## Pd₃SrO₄ in Pm3̄n, p-type conduction
r2SCAN + SOC results
remark: The undoped crystal's own electrons and holes change the coefficient by 10 μV/K or more up to 10²⁰ per cm³ at 300 K, up to 10²¹ at 600 K and up to 10²¹ at 900 K, and the second set's often at heavier doping and lower temperature too. Those values, of which some even have their sign reversed, hang on the overlap, and on giving electrons and holes the same relaxation time. r2SCAN can close a real gap
thermopower at 600 K for a doping level of 1e+18 cm⁻³: 17 uV/K
thermopower at 600 K for a doping level of 1e+19 cm⁻³: 18 uV/K
thermopower at 600 K for a doping level of 1e+20 cm⁻³: 30 uV/K
thermopower at 600 K for a doping level of 1e+21 cm⁻³: 92 uV/K

## W₃Ca₃N₅ in P1̄
DFT (r2SCAN) results
DOS(EF): 0.20 per eV per atom

## Bi9Si6O26 in P1
DFT (r2SCAN) results
E_hull: 82 meV/atom
cohesive energy: 5.00 eV per atom
ρ: 7.03 g/cm3
SOC-corrected formation energy: -1.909 eV per atom

## AuSr₂Ba in R3̄m
DFT (r2SCAN) results
ηQ(Ba): 0.00

## Be2V2O7 in C2/c
DFT (r2SCAN) results
electron DOS mass mde: 11 m0
conduction-band effective DOS at 300 K: 8.8e+20 per cm³
spacing of the two lowest CBs: 0.00 eV
hole mass: 3.2 m0
valence-band density-of-states effective mass: 5.4 m0
hole effective density of states (Nv) at 300 K: 3.2e+20 per cm³

## BaAs(101̄2) in P6̄2m
DFT (r2SCAN) results
remark: may be polar
γ_surf: 0.6 J m⁻²

## IrTaZr₂ in P4₂/mmc
DFT (r2SCAN) results
average volume per atom: 19 Å³/atom

## PdYbH₃ in Pm3̄m
DFT (r2SCAN) results
wavelength of the dip in reflectivity: 630 nm
reflectivity at the dip: 25 %

## selenium in P3₂21
r2SCAN+rVV10 results
electron DOS mass mde: 1.2 m0
conduction-band effective DOS at 300 K: 3.5e+19 per cm³
spacing of the two lowest CBs: 0.44 eV
hole mass: 1.6 m0
valence-band density-of-states effective mass: 4.7 m0
hole effective density of states (Nv) at 300 K: 2.6e+20 per cm³
measured: Se (trigonal, P3121): hole mass = 1.4 m_e (density-of-states)

## InLa₇ in Fm3̄m, uniaxially strained by +4.5% along [110], zero transverse strain
PET-MAD-S 1.6 (machine-learned potential) results
lowest zone-center optical phonon frequency (negative if imaginary): -41.13 cm-1

## GaAg₂S₃ in Cc
DFT (r2SCAN) results
worst-axis ρ0λ: 43.6 ×10⁻¹⁶ Ω m²

## ZrTiPt in I4mm
MS2 results
remark: doubtful: it includes the strain energy of another functional's geometry
formation energy from the elements: -0.7 eV per atom

## krypton in P6₃/mmc
G0W0+BSE results
lowest direct exciton binding energy: 2.085 eV
EX (lowest bright state): 9.593 eV
refractive index at 589 nm including excitonic effects: 1.363
measured: Kr (solid, Fm-3m): exciton binding energy = 1.5 eV (Frenkel exciton, gap minus lowest exciton energy), refractive index = 1.367 (at 589 nm, 67 K)

## melt-quenched amorphous Si–As–Sb–Se (27 at.% Si, 7 at.% As, 8 at.% Sb and 58 at.% Se)
r2SCAN+rVV10 results
remark: a learned potential made the glass
dielectric constant (electronic part): 6.03
εs: 8.26

## TaAl₃Ba₃Si₂O₁₄ in P321, point defect Hᵢ
the study of a defect (r2SCAN, against HSE06's band edges) results
formation energy of the defect with the Fermi level at mid-gap, under growth conditions that favour it: 1.01 eV

## W₃TiTl₂O₁₂ in C2
DFT (r2SCAN) results
⟨q_Bader⟩(Tl): 0.87 e
⟨q_Bader⟩(Ti): 2.40 e
⟨q_Bader⟩(W): 3.13 e
⟨q_Bader⟩(O): -1.13 e

## ordered W₀.₅Mo₀.₅Be₂ in P3̄m1
DFT (r2SCAN) results
Re εr at 633 nm wavelength: 0.67
imaginary dielectric function ε2(633 nm): 30

## LiC in Cmcm
DFT (r2SCAN) results
net spin moment: 0.0 μB/atom

## Rb3PuF6 in C2
DFT (r2SCAN) results
calculated energy gap: 1.3 eV

## GaIr₂LaSi in I4mm
PET-OMat-S (machine-learned potential) results
formation energy from the elements: -0.9 eV per atom

## bis(thiourea) cadmium thiocyanate in P1̄
r2SCAN+rVV10 results
E_hull: 86 meV/atom
cohesive energy: 4.18 eV per atom
ρ: 2.19 g/cm3

## YPS in P4/nmm
DFT (r2SCAN) results
S NQCC (absolute value): 3.08 MHz
S NQR frequency ν_NQR (highest line): 1.54 MHz

## ZrHfON₂ in I4mm, p-type conduction
HSE06 + SOC results
thermopower at 300 K for a doping level of 1e+18 cm⁻³: 679 uV/K
thermopower at 300 K for a doping level of 1e+19 cm⁻³: 481 uV/K
thermopower at 300 K for a doping level of 1e+20 cm⁻³: 282 uV/K
thermopower at 300 K for a doping level of 1e+21 cm⁻³: 93 uV/K

## beta-gallium(II) sulfide, p-type conduction
r2SCAN + SOC results
thermopower at 600 K for a doping level of 1e+18 cm⁻³: 580 uV/K
thermopower at 600 K for a doping level of 1e+19 cm⁻³: 383 uV/K
thermopower at 600 K for a doping level of 1e+20 cm⁻³: 191 uV/K